DFT results

La2ScRuO6 (P4/mmm)
functional: PBEsol
cell volume V (10 atoms): 125.3 Å³
volume per atom: 12.53 Å³

U3Ni20B6 (Fm-3m)
functional: r²SCAN
cell volume V: 1230 Å³
number of atoms in the cell: 116

Cd3Se2Te (P-3m1)
functional: PBE+D3(BJ)
cell volume V (Z = 1): 147.0 Å³

NbW2MoS8 (P3m1)
functional: GFN1-xTB (tight binding)
remark: doubtful: it relaxed to a cell whose proportions differ from the given one's by over 8%
cell volume V: 204.0 Å³
number of atoms in the cell: 12

Au5Pd (P4/mmm)
functional: LDA
cell volume V (Z = 1): 97.29 Å³

CsSb4O6I (P6/mmm)
functional: r2SCAN+rVV10
cell volume V (Z = 1): 277.7 Å³

CaIrRhO6 (P312)
functional: MS-PBEl
cell volume V: 118.8 Å³
number of formula units Z: 1

A15 Ta3Ge (Pm-3n)
functional: LDA
cell volume V (Z = 2): 130.7 Å³

TlPF6 (R-3m)
functional: r²SCAN
cell volume V (hexagonal axes): 353.3 Å³
number of atoms in the cell: 24

RbYOTe (Pmm2)
functional: PBEsol
cell volume V: 130.5 Å³
number of formula units Z: 1
volume per atom: 32.61 Å³

LuHO (F-43m)
functional: r2SCAN+rVV10
cell volume V: 134.8 Å³
number of atoms in the cell: 12

CuMn(CO3)2 (P2_1/c)
functional: r2SCAN+U
cell volume V: 197.4 Å³
number of formula units Z: 2

LaGa2 (P6/mmm)
functional: AM05
cell volume V: 69.31 Å³
number of formula units Z: 1

SnZnTe2 (R3m)
functional: rev-vdW-DF2
cell volume V (hexagonal axes, 12 atoms): 397.9 Å³

cubic Sr2Si
functional: r²SCAN
cell volume V (12 atoms): 444.6 Å³

MoRu (P-6m2)
functional: optB88-vdW
cell volume V: 29.84 Å³
number of atoms in the cell: 2
volume per atom: 14.92 Å³